Calculated properties

triclinic PdTeBrCl [P-1] was studied in r2SCAN+rVV10, where its distance to the convex hull equals 4 meV atom⁻¹, its cohesive energy Ec equals 2.98 eV/atom, its density equals 5.69 g/cm^3 and its spin-orbit-corrected formation energy per atom equals -0.535 eV/atom.
orthorhombic CaNi2Fe(PO4)3 [Imma] was studied in r2SCAN+U, where its distance to the convex hull equals 0.0 meV atom⁻¹ and its density equals 3.79 g/cm^3.
orthorhombic cesium cerium copper telluride CsCe2CuTe4 [Cmcm] was studied in r2SCAN+rVV10, where its distance to the convex hull equals 7 meV atom⁻¹, its cohesive energy Ec equals 4.35 eV/atom, its density equals 5.80 g/cm^3 and its spin-orbit-corrected formation energy per atom equals -1.393 eV/atom.
Sr4CoHfO8 [Cmmm] was studied in r2SCAN+U, where its distance to the convex hull equals 5 meV atom⁻¹, its density equals 6.19 g/cm^3 and its spin-orbit-corrected formation energy per atom equals -2.906 eV/atom.
orthorhombic NH4Be(NH3)F3·NH3 [P212121] was studied in r2SCAN+rVV10, where its distance to the convex hull equals 2 meV atom⁻¹, its cohesive energy Ec equals 3.77 eV/atom and its density equals 1.45 g/cm^3.
monoclinic magnesium hafnium tin nitride Mg2HfSnN4 [P2/m] was studied in r2SCAN meta-GGA, where its distance to the convex hull equals 82 meV atom⁻¹, its cohesive energy Ec equals 5.03 eV/atom, its density equals 7.42 g/cm^3 and its spin-orbit-corrected formation energy per atom equals -1.005 eV/atom.
tetragonal Sr2Pb2HoCu3O8 [P4/mmm] was studied in r2SCAN meta-GGA (remark: 4f levels left out), where its distance to the convex hull equals 15 meV atom⁻¹, its density equals 7.84 g/cm^3, its total magnetization excluding 4f moments equals 0.00 μB per formula unit and its spin-orbit-corrected formation energy per atom equals -1.907 eV/atom.
Within r2SCAN+rVV10, triclinic thallium copper hafnium bromide TlCu2HfBr8 [P-1] is found to have a distance to the convex hull of 46 meV atom⁻¹, a cohesive energy Ec of 3.39 eV/atom, a density of 5.35 g/cm^3 and a spin-orbit-corrected formation energy per atom of -0.945 eV/atom.
Within r2SCAN meta-GGA, hexagonal SrZr6O2F22 [P63mc] is found to have a distance to the convex hull of 0.0 meV atom⁻¹, a cohesive energy Ec of 6.02 eV/atom and a density of 4.91 g/cm^3.
CdRh2S4 [Fd-3m] was studied in r2SCAN meta-GGA, where its distance to the convex hull equals 0.0 meV atom⁻¹, its cohesive energy Ec equals 4.08 eV/atom and its density equals 5.59 g/cm^3.
Sr(NH3)2I2 [C2/m] was studied in r2SCAN+rVV10, where its distance to the convex hull equals 0.0 meV atom⁻¹, its cohesive energy Ec equals 3.43 eV/atom, its density equals 2.89 g/cm^3 and its spin-orbit-corrected formation energy per atom equals -0.834 eV/atom.
Fr2CaTe2 [Ibam] was studied in r2SCAN+rVV10, where its distance to the convex hull equals 43 meV atom⁻¹, its density equals 4.86 g/cm^3 and its spin-orbit-corrected formation energy per atom equals -1.435 eV/atom.